Calculated properties

compound; space group; system; method; result
Sc17VB36; R-3m, no. 166; -; DFT-r2SCAN; cell volume per atom 10 A^3/atom
Rb2CuP; Cmcm, no. 63; -; DFT-r2SCAN; m_e* 0.44 mₑ
LaNiGeH; P4/nmm, no. 129; (001) facet, NM calculation; DFT-r2SCAN; vacuum work function 3.4 eV
V4Pd; Fmmm, no. 69; -; DFT-r2SCAN; first-shell V bond distance (max.) 3.100 angstrom
Y5Co2Si; I4/mcm; -; DFT-r2SCAN; "Bader partial charge averaged over Y sites 1.31 e; Bader partial charge averaged over Co sites -2.00 e; Bader partial charge averaged over Si sites -2.54 e"
La4IrAg3; P4/mmm, no. 123; -; DFT-r2SCAN; "unscreened Drude plasma energy 4.01 eV; lowest principal unscreened plasma frequency 3.64 eV; lowest plasmon frequency 10.84 eV; solar absorptance α_s (opaque) 42 %; VLT (10 nm film) 31 %; width of the hyperbolic frequency range 0.00 eV"
Rh2NbIn; Fm-3m; -; DFT-r2SCAN; "indium 5p occupation number per atom 2.3; indium 5p band centre (filled states only, Fermi level at zero) -3.90 eV"
C32H30Mn2N2O10; P-1, no. 2; -; DFT-HSE06; calculated band gap of the monolayer 2.39 eV
ordered AlP0.4As0.6; C2, no. 5; -; vdW-DF-C09; cell volume per atom 22 A^3/atom
C4H5EuN2O7S; P2_1/c, no. 14; -; r2SCAN+rVV10; N(E_F) 0.15 per eV per atom
Cd2OTe; I-42d, no. 122; -; DFT-r2SCAN; heat of formation -0.8 eV/atom
BaRhAl4; Pmma; -; DFT-r2SCAN; "unscreened Drude plasma energy 3.50 eV; lowest principal unscreened plasma frequency 2.97 eV; lowest plasmon frequency 12.62 eV; solar absorptance α_s (opaque) 47 %; VLT (10 nm film) 26 %; width of the hyperbolic frequency range 0.00 eV"